DFT results

hybrid DFT (HSE06) predicts that BaZrSi₂O₇ [C2] has a calculated Eg of 6.09 eV.

hybrid DFT (HSE06) gives AlBN₂ [R3m] (under 1.5 GPa pressure) a calculated Eg of 4.52 eV.

MN15-L predicts that AuGaS₂ [P4₂/m] has a calculated Eg of 3.23 eV.

hybrid DFT (HSE06) gives Na2CaAsF [P4/mmm] a calculated Eg of 1.91 eV.

r2SCAN+rVV10 gives La₃YP₄ [P2/c] a calculated Eg of 0.00 eV.

hybrid DFT (HSE06) gives Ra₂Cu₂PaSe₅ [C2/m] a calculated Eg of 1.35 eV.

hybrid DFT (HSE06) gives Pt₂S₂SeTe [P1] (ordered Cm structure with 46% unlike-atom pairs) a calculated Eg of 0.00 eV.

r2SCAN+rVV10 predicts that Rb₂Mn₃S₄ [Ibam] has a calculated Eg of 2.17 eV.

HSE03 predicts that PtRh₂Ga [Cmmm] has a calculated Eg of 0.00 eV.

GW (G0W0 from HSE06) predicts that HgZnTeSe [R3m] (start: HSE06) has a calculated Eg of 0.94 eV.

Experiment gives Ce6Si4S17 (P-1) a band gap of 2.56 eV (triclinic). B3LYP gives Ce₆Si₄S₁₇ [P1̄] (with r2SCAN cell and atomic positions) a calculated Eg of 3.82 eV.

hybrid DFT (HSE06) gives Be₃Mg₂CdSe₆ [C2] a calculated Eg of 3.37 eV.